Computed values

Q: What does DFT-PBE give for PbCs2I2Cl2 in I4/mmm, No. 139?
A: The unit cell volume is 646.8 Å³, the number of formula units Z is 2 and the volume per atom is 46.20 Å³.